DFT results

compound & space group & theory & remark & result \\
\hline
orthorhombic Sr$_{2}$PbO$_{4}$ & Pbam, no. 55 & r2SCAN+rVV10 & - & total magnetic moment 0.00 μB/formula unit \\
monoclinic Fe$_{3}$Co$_{2}$Pt & P2/m, no. 10 & PBEsol & another spin order may be lower & magnetic moment 12.20 μB per formula unit \\
orthorhombic Ca$_{2}$Cu$_{2}$Zn & Immm, no. 71 & PBEsol & - & net moment m per formula unit 0.00 μB \\
tetragonal HfFeIr$_{2}$Co$_{2}$Al$_{2}$ & P-4m2, no. 115 & HSEsol & another spin order may be lower & magnetic moment 6.0 μB/formula unit \\
rhombohedral CaGe$_{3}$Br$_{8}$ & R-3m, no. 166 & r2SCAN+rVV10 & - & total spin moment per formula unit 0.00 μB \\
tetragonal Cu$_{6}$HgTi$_{2}$Se$_{8}$ & P-4m2, no. 115 & HSE06 & - & total magnetic moment 0.00 μB/formula unit \\
Pb5O4I2 & C2/m & r2SCAN+rVV10 & - & M$_{tot}$ 0.00 μB per formula unit \\
EuGaBS4 & I222 & r²SCAN & - & total magnetic moment 7.0 μB per formula unit \\
orthorhombic RaSr$_{2}$PbTe$_{4}$ & Pmmm, no. 47 & r²SCAN & - & total spin moment 0.00 μB/formula unit \\
Sc3Ti4MoN8 & R-3m & r²SCAN & - & total magnetic moment 0.56 μB/formula unit \\
ZrCo6Ge6 & P6/mmm & PBE & - & M$_{tot}$ 0.00 μB per formula unit \\
RaPd2P4 & I4/mmm & r²SCAN & - & total magnetic moment 0.00 μB/formula unit \\
orthorhombic ZnTa$_{2}$O$_{5}$ & Amm2, no. 38 & r²SCAN & - & total magnetic moment 0.00 μB per formula unit \\
tetragonal Li$_{2}$PdGe$_{2}$ & I4$_{1}$/amd, no. 141 & r²SCAN & - & total magnetic moment 0.00 μB per formula unit \\
Cs2AcU3O12 & R-3m & r²SCAN & - & M$_{tot}$ 1.00 μB per formula unit \\
monoclinic Sr$_{2}$CuSn$_{3}$ & Cm, no. 8 & r²SCAN & - & total magnetic moment 0.00 μB/formula unit \\
monoclinic MnCo$_{2}$Se$_{4}$ & C2/m, no. 12 & r²SCAN & - & magnetic moment 5.00 μB per formula unit \\
alpha-KYbW$_{2}$O$_{8}$ & - & PBEsol & - & total magnetic moment 1.00 μB per formula unit \\
K3ErI6 & Fm-3m & PBE & another spin order may be lower & net magnetic moment 3.0 μB per formula unit \\
tetragonal Ba$_{2}$LaAg & P4mm, no. 99 & r²SCAN & - & total spin moment 0.00 μB per formula unit \\
rhombohedral Cu$_{28}$Zn$_{12}$Ga$_{11}$ & R3m, no. 160 & r²SCAN & - & total spin moment 0.00 μB/formula unit \\
K2GeCl6 & I4/m & HSEsol & - & total spin moment 0.00 μB per formula unit \\
monoclinic Ti$_{4}$N$_{3}$ & P2/c, no. 13 & r²SCAN & - & net moment 0.00 μB/formula unit \\
chalcopyrite ZnSnP$_{2}$ & - & HSEsol & - & total magnetic moment per formula unit 0.00 μB \\
rhombohedral Pb$_{2}$DyNbO$_{6}$ & R3, no. 146 & r²SCAN & 4f moments left out & magnetic moment 0.00 μB per formula unit \\
rhombohedral MgAl$_{3}$SbO$_{8}$ & R-3m, no. 166 & r²SCAN & - & total spin moment 0.00 μB/formula unit \\
Ti3Cu4Al2 & P-3m1 & PBEsol & other calculations of this phase find no net moment & total magnetic moment 1.18 μB per formula unit \\
hexagonal GdAgGe & P-62m, no. 189 & LAK & - & magnetic moment 2.35 μB/formula unit \\
tetragonal MnFeNi$_{6}$ & P4/mmm, no. 123 & BLYP & - & total magnetic moment 10.01 μB per formula unit \\
orthorhombic PVO$_{4}$ & Cmmm, no. 65 & PBEsol & not the ground state & total magnetic moment 1.29 μB per formula unit \\
Ag15Cd4O20 & P4/m & r²SCAN & - & total spin moment per formula unit 0.00 μB \\
hexagonal CeCuIn & P-62m, no. 189 & r²SCAN & - & total magnetic moment 0.00 μB/formula unit \\